Computed values

At the MACE-MPA-0 (machine-learned potential) level, rhombohedral SrCu₆F₈ (R3̄) shows a volume of 13 Å³/atom.